Calculated properties

monoclinic Sr₃MoO₆ (P2₁/c, no. 14) by r2SCAN => conduction-band Fröhlich electron–phonon coupling constant 3.24, electron-polaron binding energy E_b 216 meV, electron-polaron mass m_pol 2.4 m_0, effective LO phonon energy ħω_LO 64 meV
orthorhombic TiRhPdCu (Pmmm, no. 47) by r2SCAN => a-axis resistivity at 300 K 15 μΩ-cm, ρ_b(300 K) 18 μΩ-cm, ρ (I ∥ c) at 300 K 12 μΩ-cm
cubic MgCdIn₂ (F-43m, no. 216) by r²SCAN+rVV10 => computed band-gap energy 0.00 eV
trigonal BaCaAu₂Al₂ (P-3m1, no. 164) by r2SCAN => principal EFG component V_zz at the Ba site -11.2 ×10²¹ V/m², quadrupole asymmetry parameter for barium 0.00, magnitude of the Ba quadrupole coupling constant 63.8 MHz, highest-frequency Ba NQR line 31.9 MHz, principal EFG component V_zz at the Ca site 0.75 ×10²¹ V/m², quadrupole asymmetry parameter for calcium 0.00
monoclinic CaMg₁₁Ag (C2/m, no. 12) by r2SCAN => real part ε_1 of the complex permittivity for 633 nm light -24, imaginary part of the relative permittivity at 633 nm 15
GaGeTe/PdS₂ bilayer by r²SCAN+rVV10 with HSE06 band edges => conduction-band offset (GaGeTe minus PdS₂) 0.243 eV
cubic TiAgCuSn (F-43m, no. 216), on the lattice of TiRhCuSn by PBEsol (remark: doubtful) => density of states within about 0.2 eV of the Fermi energy 0.918 states/eV per atom, average Fermi velocity 2.424 10⁵ m/s, max. atomic spin moment m_s 0.000 Bohr magnetons
tetragonal In₄GeS₃ (I4/mmm, no. 139), hole-type charge carriers by r²SCAN+SOC (remark: The undoped crystal's own electrons and holes change the coefficient by 10 μV/K or more up to 10²¹ per cm³ at 300 K, up to 10²¹ at 600 K and up to 10²¹ at 900 K, and the second set's often at heavier doping and lower temperature too. Those values, of which some even have their sign reversed, hang on the overlap, and on giving electrons and holes the same relaxation time. r2SCAN can close a real gap. HSE06 gives these bands no gap) => Seebeck coefficient at 300 K and a carrier concentration of 1e+18 cm⁻³ -3 μV K⁻¹, Seebeck coefficient at 300 K and a carrier concentration of 1e+19 cm⁻³ -3 μV K⁻¹, Seebeck coefficient at 300 K and a carrier concentration of 1e+20 cm⁻³ -3 μV K⁻¹, Seebeck coefficient at 300 K and a carrier concentration of 1e+21 cm⁻³ -4 μV K⁻¹
Zr2Ni4GaSb (P-3m1) by r2SCAN => resistivity–mean free path product along the worst axis 36.8 ×10⁻¹⁶ Ω m²
tetragonal CaPb (P4/mmm, no. 123) by r2SCAN => Ca-3d N(E_F) per eV per Ca atom 0.17, Pb-6s N(E_F) per eV per Pb atom 0.043, Pb-6p N(E_F) per eV per Pb atom 0.41
CaEu2Te3 (P-3m1) by r²SCAN+rVV10 => E_form -1.95 eV/atom
SrScSi4 (Pbam) by r2SCAN => resistivity–mean free path product along the worst axis 35.6 ×10⁻¹⁶ Ω m²